Simulation summary

Task: estimate the r²SCAN result for ordered Ba₀.₅Sr₀.₅CuSF (P4mm).
Answer: shear modulus 33.3 GPa, Young's modulus 86.2 GPa, Poisson ratio 0.29, density 5.28 g/cm³, hydrostatic bulk modulus 70.0 GPa and universal anisotropy index 0.40

Q: What does r2SCAN+rVV10 give for LaIrSb₂ (Cmmm)?
A: The shear modulus is 41.4 GPa, the Young's modulus is 109 GPa, the Poisson ratio is 0.31, the density is 9.46 g/cm³, the hydrostatic bulk modulus is 91.8 GPa and the universal anisotropy index is 4.4.

Q: What does r²SCAN give for Ni₂Zn₃Si (Fd3̄m)?
A: The shear modulus is 70.5 GPa, the Young's modulus is 183 GPa, the Poisson ratio is 0.30, the density is 7.64 g/cm³, the hydrostatic bulk modulus is 153 GPa and the universal anisotropy index is 0.02.

Q: What does r²SCAN give for delafossite CuInO₂?
A: The shear modulus is 40 GPa and the Young's modulus is 109 GPa.